Computed values

- As3 In4 N1 (space group Pm-3m): PET-OMAD-S (machine-learned potential) conventional cell volume (8 atoms) 163.8 Å³, volume per atom 20.48 Å³
- Ag1 Ca1 P1 (space group F-43m): PET-OMat-S (machine-learned potential) unit cell volume (12 atoms) 267.8 Å³
- Y2CrN (space group R-3m): MS-B86bl cell volume (hexagonal axes) 248.1 Å³, number of atoms in the cell 12, volume per atom 20.67 Å³
- Cd3 K2 Te4 (space group P4₂/nnm): r²SCAN+rVV10 conventional cell volume 617.9 Å³, number of atoms in the cell 18